Computed values

NaCuZrSeS2 (Cmcm) by r2SCAN shifted to the HSE06 gap → calculated absorption threshold measured from the band-gap energy 0.02 eV, lowest photon energy with direct absorption coefficient α_dir ≥ 10 μm⁻¹ 2.44 eV, linear absorption coefficient (direct transitions, 589 nm) 5.8 per μm, ideal PCE at 0.5 μm absorber thickness (direct transitions only) 29.2 %
monoclinic BiCr2FeO8 (C2/m, monoclinic) by r2SCAN+U shifted to the HSE06 gap → calculated absorption threshold measured from the band-gap energy 0.12 eV, linear absorption coefficient (direct transitions, 589 nm) 10 per μm, ideal PCE at 0.5 μm absorber thickness (direct transitions only) 26.0 %
monoclinic Br2GeITl (Cm, monoclinic) by r2SCAN+rVV10 shifted to the HSE06 gap → calculated absorption threshold measured from the band-gap energy 0.05 eV, lowest photon energy with direct absorption coefficient α_dir ≥ 10 μm⁻¹ 2.13 eV, linear absorption coefficient (direct transitions, 589 nm) 9.7 per μm, ideal PCE at 0.5 μm absorber thickness (direct transitions only) 30.2 %
orthorhombic CoO7Sr3Ta (Aea2, orthorhombic) by r2SCAN+U shifted to the HSE06 gap → calculated absorption threshold measured from the band-gap energy 0.54 eV, lowest photon energy with direct absorption coefficient α_dir ≥ 10 μm⁻¹ 3.79 eV, linear absorption coefficient (direct transitions, 589 nm) 0.00 per μm, ideal PCE at 0.5 μm absorber thickness (direct transitions only) 3.3 %
orthorhombic K7NbP4 (Pmn2_1, orthorhombic) by r2SCAN+rVV10 shifted to the HSE06 gap → calculated absorption threshold measured from the band-gap energy 0.04 eV, lowest photon energy with direct absorption coefficient α_dir ≥ 10 μm⁻¹ 2.23 eV, linear absorption coefficient (direct transitions, 589 nm) 0.00 per μm, ideal PCE at 0.5 μm absorber thickness (direct transitions only) 19.0 %
monoclinic C6H16I2N2Pd (C2/c, monoclinic) by r2SCAN+rVV10 shifted to the HSE06 gap → calculated absorption threshold measured from the band-gap energy 0.16 eV, lowest photon energy with direct absorption coefficient α_dir ≥ 10 μm⁻¹ 3.11 eV, linear absorption coefficient (direct transitions, 589 nm) 0.00 per μm, ideal PCE at 0.5 μm absorber thickness (direct transitions only) 6.4 %
orthorhombic FeMnO5Y (Pbam, orthorhombic) by r2SCAN+U shifted to the HSE06 gap → calculated absorption threshold measured from the band-gap energy 1.02 eV, lowest photon energy with direct absorption coefficient α_dir ≥ 10 μm⁻¹ 3.70 eV, linear absorption coefficient (direct transitions, 589 nm) 0.00 per μm, ideal PCE at 0.5 μm absorber thickness (direct transitions only) 1.2 %
triclinic C14H15N3O4 (P-1, triclinic) by r2SCAN+rVV10 shifted to the HSE06 gap → calculated absorption threshold measured from the band-gap energy 0.01 eV, lowest photon energy with direct absorption coefficient α_dir ≥ 10 μm⁻¹ 2.65 eV, linear absorption coefficient (direct transitions, 589 nm) 0.00 per μm, ideal PCE at 0.5 μm absorber thickness (direct transitions only) 10.0 %
orthorhombic AgGeS3Sc (Pnma, orthorhombic) by r2SCAN shifted to the HSE06 gap → calculated absorption threshold measured from the band-gap energy 0.39 eV, lowest photon energy with direct absorption coefficient α_dir ≥ 10 μm⁻¹ 2.37 eV, linear absorption coefficient (direct transitions, 589 nm) 1.3 per μm, ideal PCE at 0.5 μm absorber thickness (direct transitions only) 19.4 %
orthorhombic Pb4S5Sr (Immm, orthorhombic) by r2SCAN shifted to the HSE06 gap + SOC → calculated absorption threshold measured from the band-gap energy 0.09 eV, lowest photon energy with direct absorption coefficient α_dir ≥ 10 μm⁻¹ 1.82 eV, linear absorption coefficient (direct transitions, 589 nm) 22 per μm, ideal PCE at 0.5 μm absorber thickness (direct transitions only) 26.5 %
ScIn2CrS6 (R3) by r2SCAN shifted to the HSE06 gap → calculated absorption threshold measured from the band-gap energy 0.02 eV, lowest photon energy with direct absorption coefficient α_dir ≥ 10 μm⁻¹ 2.65 eV, linear absorption coefficient (direct transitions, 589 nm) 0.00 per μm, ideal PCE at 0.5 μm absorber thickness (direct transitions only) 12.8 %
BaMg5Bi4 (P-3m1) by r2SCAN+rVV10 shifted to the HSE06 gap → calculated absorption threshold measured from the band-gap energy 0.29 eV, lowest photon energy with direct absorption coefficient α_dir ≥ 10 μm⁻¹ 1.71 eV, linear absorption coefficient (direct transitions, 589 nm) 18 per μm, ideal PCE at 0.5 μm absorber thickness (direct transitions only) 15.2 %